{"formula": "SmZn3", "sg": "Pnma, No. 62", "xc": "r2SCAN", "imaginary part of the dielectric constant due to interband transitions at 3 eV": 16, "imaginary part of the dielectric constant due to interband transitions at 5 eV": 7.3}
{"formula": "GaS", "sg": "P-6m2, No. 187", "case": "Br_S, on the 2i site with fractional coordinates 2/3, 1/3, 0.15", "xc": "HSE06", "E(+/0) - E_VBM [eV]": 1.76, "donor ionization energy (+/0) [eV]": 0.64, "acceptor ionization energy (0/-) [eV]": 1.98, "E_CBM - E(0/-) [eV]": 0.42}
{"formula": "F7Rb2W", "sg": "C2/c, No. 15", "xc": "r²SCAN+U", "mean atoms-in-molecules (AIM) charge on Rb [e]": 0.93, "mean atoms-in-molecules (AIM) charge on W [e]": 3.17, "mean atoms-in-molecules (AIM) charge on F [e]": -0.72}
{"formula": "Ba2C2Ni", "sg": "P-3m1, No. 164", "xc": "r2SCAN", "V/N [Å³ per atom]": 22.8}
{"formula": "β-MoO4Zn", "experiment": "MoO4Zn (P-1): static permittivity = 8.67 (ceramic, microwave frequency)", "xc": "r2SCAN", "total (electronic + ionic) dielectric constant": 19.8}
{"formula": "Ni6Si4Zr", "sg": "P-6m2, No. 187", "xc": "MACE-MPA-0 (machine-learned potential)", "frequency of the lowest Γ-point optical mode (negative values denote imaginary frequencies) [cm^-1]": 106.5}
{"formula": "Pnma Sb2Se3(101) on P-3m1 CaZn2As2(10-11)", "xc": "r²SCAN+rVV10 with HSE06 band edges", "ΔEv (Sb2Se3 relative to CaZn2As2) [eV]": -1.37, "ΔEc (Sb2Se3 relative to CaZn2As2) [eV]": -1.24}
{"formula": "Al9Co3Sc2(31-1) slab", "sg": "C2/c, No. 15", "case": "spin polarisation off", "xc": "r2SCAN", "workfunction [eV]": 3.48}
{"formula": "Mn3Al4Cr2O12", "sg": "C2/m", "xc": "r²SCAN+U", "mean atoms-in-molecules (AIM) charge on Mn [e]": 1.49, "mean atoms-in-molecules (AIM) charge on Al [e]": 2.58, "mean atoms-in-molecules (AIM) charge on Cr [e]": 1.84, "mean atoms-in-molecules (AIM) charge on O [e]": -1.54}
{"formula": "Tl2Pb2O3", "sg": "C2/c", "xc": "r2SCAN", "mean atoms-in-molecules (AIM) charge on Tl [e]": 0.60, "mean atoms-in-molecules (AIM) charge on Pb [e]": 1.22, "mean atoms-in-molecules (AIM) charge on O [e]": -1.21}
{"formula": "Au2BaMg3", "sg": "P6/mmm, No. 191", "xc": "r2SCAN", "real dielectric function ε1(633 nm)": -17, "imaginary part of the dielectric function at 633 nm": 11}
{"formula": "Y2BiRuO8", "sg": "Cmmm", "xc": "r2SCAN", "remark": "has imaginary modes; may be too low, without LO-TO splitting", "maximum phonon wavenumber [cm^-1]": 745}
{"formula": "BiMgO3", "sg": "Pnma, No. 62", "xc": "r2SCAN", "αs (opaque sample) [%]": 72, "light transmittance τv of a 10 nm layer [%]": 66, "spectral width of the hyperbolic regime [eV]": 0.45, "mean interband ε″ (800–2500 nm)": 4.8}
{"formula": "CuGe2O7Rb4", "sg": "P-1, No. 2", "xc": "r2SCAN", "E_above_hull [meV atom⁻¹]": 21, "cohesive energy [eV per atom]": 4.18, "ρ [g cm⁻³]": 4.00}
{"formula": "MgGa2Te2Se2", "sg": "C2", "xc": "r²SCAN with spin–orbit coupling", "SO split-off energy [eV]": 0.64, "hole-band spin splitting [meV]": 0.00, "coefficient α of the SOC-induced valence-band spin splitting [eV Å]": 0.11, "spin splitting ΔCB [meV]": 0.00, "spin-splitting coefficient αCB [eV Å]": 0.23}
{"formula": "NSc4Si2", "sg": "Pbam, No. 55", "xc": "PBEsol", "V/N [Å³ per atom]": 17.5}